LuSeF [Pnma] by r2SCAN shifted to the HSE06 gap => zero-frequency electronic refractive index 2.21, high-frequency dielectric constant 4.87, 589 nm refractive index 2.29, optical anisotropy Δn in the long-wavelength limit 0.202, birefringence value (Δn) at λ = 589 nm 0.237, V-number 19
AgTeO$_4$ [No. 14] by r2SCAN shifted to the HSE06 gap => zero-frequency electronic refractive index 2.60, high-frequency dielectric constant 6.78, 589 nm refractive index 4.27, optical anisotropy Δn in the long-wavelength limit 0.493, birefringence value (Δn) at λ = 589 nm 1.962, E$_{onset}$ (direct absorption, α = 1/μm) 1.94 eV
FeAsO$_4$ (iron(III) arsenate) [No. 74] by r2SCAN+U shifted to the HSE06 gap => zero-frequency electronic refractive index 1.88, high-frequency dielectric constant 3.54, 589 nm refractive index 1.94, optical anisotropy Δn in the long-wavelength limit 0.111, birefringence value (Δn) at λ = 589 nm 0.123, V-number 19
GdTmCu$_2$O$_4$ [No. 164] by r2SCAN shifted to the HSE06 gap => zero-frequency electronic refractive index 2.08, high-frequency dielectric constant 4.34, 589 nm refractive index 2.17, optical anisotropy Δn in the long-wavelength limit 0.142, birefringence value (Δn) at λ = 589 nm 0.182, V-number 16
NaLiPaBr$_6$ [No. 163] by r2SCAN+rVV10 shifted to the HSE06 gap => zero-frequency electronic refractive index 1.78, high-frequency dielectric constant 3.16, 589 nm refractive index 1.81, optical anisotropy Δn in the long-wavelength limit 0.016, birefringence value (Δn) at λ = 589 nm 0.018, V-number 37
CrAmCmHfO$_6$ [No. 216] by r2SCAN+U shifted to the HSE06 gap => zero-frequency electronic refractive index 2.64, high-frequency dielectric constant 6.94, 589 nm refractive index 0.40, E$_{onset}$ (direct absorption, α = 1/μm) 1.52 eV, calculated excess of the optical onset over the energy gap 0.13 eV, E$_{onset}$ (direct absorption, α = 10/μm) 1.54 eV
Ca$_2$ScGaTe$_5$ [No. 36] by r2SCAN+rVV10 shifted to the HSE06 gap => zero-frequency electronic refractive index 3.00, high-frequency dielectric constant 8.97, 589 nm refractive index 3.41, optical anisotropy Δn in the long-wavelength limit 0.173, birefringence value (Δn) at λ = 589 nm 0.131, E$_{onset}$ (direct absorption, α = 1/μm) 1.41 eV
Na2LiZnCl5 [Cmc21] by r2SCAN shifted to the HSE06 gap => zero-frequency electronic refractive index 1.67, high-frequency dielectric constant 2.80, 589 nm refractive index 1.69, optical anisotropy Δn in the long-wavelength limit 0.013, birefringence value (Δn) at λ = 589 nm 0.014, V-number 46